- rhombohedral SbI3 (R-3): DFT-LDA unit cell volume (hexagonal axes, Z = 6) 934.1 Å³